{"formula": "MoSi2-type AlAu2", "xc": "WC", "unit cell volume [Å³]": 97.54, "number of atoms in the cell": 6, "volume per atom [Å³]": 16.26}